DFT results

## AgZnAsS<sub>3</sub> [Cc]
r2SCAN results
mean phonon frequency ⟨ω⟩ for Ag atoms: 66 1/cm
mean phonon frequency ⟨ω⟩ for Zn atoms: 138 1/cm
mean phonon frequency ⟨ω⟩ for As atoms: 168 1/cm
mean phonon frequency ⟨ω⟩ for S atoms: 244 1/cm